DFT results

When TaNbN2 (tantalum niobium nitride) [Amm2] is calculated with PBE, the unit cell volume is 257.8 Å³ and the number of formula units Z is 6.
When wolframite-type ScTaO4 [P2/c] is calculated with r2SCAN, the conventional cell volume (12 atoms) is 140.7 Å³ and the volume per atom is 11.73 Å³.
We ran LDA on B2 N1 Sb1 [P-6m2] and found that its conventional cell volume is 57.36 Å³ and its number of formula units Z is 1.
When intermetallic TaNbCuNi [P4mm] is calculated with rSCAN, the unit cell volume (4 atoms) is 58.55 Å³ and the volume per atom is 14.64 Å³.
When W4Fe2Ge (tungsten iron germanide) [Pnma] is calculated with r2SCAN, the unit cell volume is 796.3 Å³ and the number of atoms in the cell is 56.
When Ba2YPaO6 (barium yttrium protactinium oxide) [Fm-3m] is calculated with r2SCAN, the unit-cell volume is 681.2 Å³, the number of atoms in the cell is 40 and the volume per atom is 17.03 Å³.
When Ag3 P1 S4 [P-43m] is calculated with r2SCAN, the cell volume V (8 atoms) is 173.7 Å³.
We ran MACE-MPA-0 (machine-learned potential) on intermetallic V3In [Pm-3n] and found that its cell volume (Z = 2) is 122.2 Å³.
When In2AlGaSe4 (indium aluminum gallium selenide) [P1] is calculated with PBEsol, the unit cell volume (8 atoms) is 205.1 Å³.
We ran r2SCAN+U on Cs3MnF5 [P63/mcm] and found that its unit-cell volume is 384.7 Å³ and its number of formula units Z is 2.
When Al3 As2 In1 P2 [Amm2] is calculated with r2SCAN, the unit cell volume is 366.1 Å³ and the number of formula units Z is 2.
When intermetallic Nb2W5 [C2/m] is calculated with PBEsol, the unit cell volume (14 atoms) is 225.4 Å³.